When YCsSe2 [P-3m1, #164] is calculated with DFT (PBEsol), the conventional cell volume is 126.5 Å³ and the number of formula units Z is 1.

When ZrTlRbBr6 [P-31c, #163] is calculated with r²SCAN+rVV10, the unit cell volume is 682.6 Å³ and the number of formula units Z is 2.

We ran r²SCAN+rVV10 on Sn4Au4Rb [P4_2/nmc, #137] and found that its unit-cell volume (Z = 2) is 451.3 Å³.

When SnSiO3 [Cm, #8] is calculated with DFT (PBEsol), the conventional cell volume (Z = 4) is 267.3 Å³.